First-principles data

crystal; functional; spin-Hamiltonian parameter D [MHz]; isotropic hyperfine coupling of ¹³C at C1 [MHz]; b(¹³C) at C1 [MHz]
charge-neutral VV in 3C-SiC with germanium in the cap position and tin in the back position at an applied strain of (−1, −1, +0.5)%; VASP (PBE); 1677; 81.2; 18.6